At the r2SCAN level, KCaPO4 in Pnma, orthorhombic shows a nearest neighbours (P–O) of 1.53 Å, a nearest neighbours (Ca–O) of 2.45 Å and a nearest neighbours (K–O) of 2.53 Å.